Compound & Symmetry & Case & Functional & Result \\
\hline
δ-Al$_{3}$Ni$_{2}$ & - & - & PBEsol+DMFT & γ$_{el}$ 3.365 mJ/(mol K²) \\
Cu2Cr3TiS8 & R-3m & - & r²SCAN & E above hull 2 meV/atom; cohesive energy 4.35 eV/atom; total density of states (TDOS) at E$_{F}$ 0.36 per eV per atom; unrenormalized Sommerfeld coefficient γ$_{0}$ 12.0 mJ/(mol K²); theoretical density 4.04 g cm⁻³ \\
VP4 & C2/c & (001) surface, 8.1 Å film & PBEsol+DMFT & γ$_{el}$ 15.135 mJ/(mol K²) \\
RbKHg$_{2}$As$_{2}$ & P$\bar{3}$m1 & - & r2SCAN+rVV10 & molar heat capacity at constant volume at 50 K 87.0 J/(mol K); molar heat capacity at constant volume at 100 K 124.8 J/(mol K); molar heat capacity at constant volume at 200 K 142.2 J/(mol K); molar heat capacity at constant volume at 298 K 146.4 J/(mol K); molar heat capacity at constant volume at 600 K 148.8 J/(mol K); molar heat capacity at constant volume at 1000 K 149.4 J/(mol K) \\
GdRu$_{3}$B$_{2}$ & P6/mmm & - & r²SCAN & E above hull 6 meV/atom; cohesive energy 6.37 eV/atom; total density of states (TDOS) at E$_{F}$ 0.62 per eV per atom; unrenormalized Sommerfeld coefficient γ$_{0}$ 8.82 mJ/(mol K²); theoretical density 10.14 g cm⁻³ \\
BaNi$_{2}$Rh & R$\bar{3}$m & - & r²SCAN & E above hull 45 meV/atom; cohesive energy 4.26 eV/atom; total density of states (TDOS) at E$_{F}$ 1.43 per eV per atom; unrenormalized Sommerfeld coefficient γ$_{0}$ 13.48 mJ/(mol K²); theoretical density 7.21 g cm⁻³ \\
ScRhAs & Pnma & - & r²SCAN & E above hull 5 meV/atom; cohesive energy 5.32 eV/atom; total density of states (TDOS) at E$_{F}$ 0.73 per eV per atom; unrenormalized Sommerfeld coefficient γ$_{0}$ 5.16 mJ/(mol K²); theoretical density 7.53 g cm⁻³ \\
NiAs-type CrTe & P63/mmc & - & r²SCAN & vibrational contribution to the entropy at 50 K 11.8 J/(mol K); vibrational contribution to the entropy at 100 K 33.2 J/(mol K); vibrational contribution to the entropy at 200 K 63.4 J/(mol K); vibrational contribution to the entropy at 298 K 82.4 J/(mol K); vibrational contribution to the entropy at 600 K 116.6 J/(mol K); vibrational contribution to the entropy at 1000 K 142.0 J/(mol K) \\
Hf$_{2}$Co$_{3}$CuAl$_{2}$ & P3m1 & - & r²SCAN & E above hull 130 meV/atom; cohesive energy 5.13 eV/atom; total density of states (TDOS) at E$_{F}$ 0.53 per eV per atom; unrenormalized Sommerfeld coefficient γ$_{0}$ 10.00 mJ/(mol K²); theoretical density 9.27 g cm⁻³; spin-orbit-corrected formation energy per atom -0.382 eV/atom \\
Ag$_{5}$Al$_{2}$ & C2/m & - & r²SCAN & E above hull 29 meV/atom; cohesive energy 3.11 eV/atom; total density of states (TDOS) at E$_{F}$ 0.26 per eV per atom; unrenormalized Sommerfeld coefficient γ$_{0}$ 4.27 mJ/(mol K²); theoretical density 8.48 g cm⁻³ \\
CrRh2 & P63/mmc & (0001) surface, 6.4 Å film & PBEsol+DMFT & γ$_{el}$ 6.204 mJ/(mol K²) \\
NbCu$_{3}$ & I4/mmm & - & r²SCAN & lowest zone-centre optic mode frequency (negative when imaginary) 170.1 cm-1; directionally averaged linear coefficient of thermal expansion (CTE) at 300 K 11.14 ×10⁻⁶ K⁻¹; average Grüneisen parameter at 300 K 1.959; constant-pressure heat capacity at 300 K 97.04 J/(mol K); S_298.15 135.60 J/(mol K) \\